Computed values

Compound; Symmetry; Functional; Result
LiMgP (lithium magnesium phosphide); #129; PET-OMat-S (machine-learned potential); "unit cell volume (6 atoms) 95.95 Å³; volume per atom 15.99 Å³"
HfTa2N3 (hafnium tantalum nitride); #164; PBE; unit cell volume (6 atoms) 66.29 Å³
SrAlCH; #156; r2SCAN; "unit cell volume (4 atoms) 56.12 Å³; volume per atom 14.03 Å³"
In2Sb2Se3Te3; #10; rVV10; unit cell volume (10 atoms) 302.2 Å³
Mo4Ge3Si5; #129; r2SCAN; "unit cell volume 335.8 Å³; number of formula units Z 2"
γ-TiAl; -; EAM (force field); unit cell volume (Z = 1) 33.46 Å³
Cr9Si2O15(CH3)2(BO3); #2; r2SCAN+U+rVV10; unit cell volume (Z = 2) 782.0 Å³
BN; #187; LDA; "unit cell volume 34.87 Å³; number of atoms in the cell 4"
Pd3SeS5; #146; r2SCAN+D3(BJ); "unit cell volume (hexagonal axes) 480.1 Å³; number of formula units Z 3; volume per atom 17.78 Å³"
Ta2V4C3; P3m1; PBEsol; "unit cell volume (Z = 1) 105.0 Å³; volume per atom 11.67 Å³"
Pb3ZnSe4 (lead zinc selenide); #38; HSE06; "unit cell volume 454.6 Å³; number of formula units Z 2; volume per atom 28.41 Å³"
Mn3Ga4; R-3m; PBEsol; unit cell volume (hexagonal axes, Z = 3) 292.4 Å³
GdHIBr; #186; r2SCAN+rVV10; "unit cell volume 198.3 Å³; number of formula units Z 2"
YScF6 (yttrium scandium fluoride); #164; PET-MAD-S 1.6 (machine-learned potential); "unit cell volume (Z = 1) 106.5 Å³; volume per atom 13.31 Å³"
Sn2Ge9Si; #156; GFN1-xTB (tight binding); unit cell volume (12 atoms) 303.9 Å³
Ba4PdP (barium palladium phosphide); #10; r2SCAN; unit cell volume (6 atoms) 295.1 Å³
PdFe2B (palladium iron boride); #63; PET-OMat-S (machine-learned potential); "unit cell volume (Z = 4) 173.6 Å³; volume per atom 10.85 Å³"
HfSnO4; C2/m; r2SCAN; "unit cell volume 332.0 Å³; number of formula units Z 4"
IrPd3 intermetallic; #187; PET-OMat-S (machine-learned potential); "unit cell volume 120.4 Å³; number of atoms in the cell 8"
Na3Sc(BO3)2; P21/c; r2SCAN; unit cell volume (Z = 2) 264.0 Å³
MoCoGa intermetallic; #107; r2SCAN; "unit cell volume 78.54 Å³; number of atoms in the cell 6"
TaNbNi3 intermetallic; #99; r2SCAN; unit cell volume (Z = 2) 135.1 Å³
TaB; Cmcm; r2SCAN; "unit cell volume 89.84 Å³; number of formula units Z 4"
CsPaO3 (cesium protactinium oxide); #221; r2SCAN; "unit cell volume 86.95 Å³; number of atoms in the cell 5"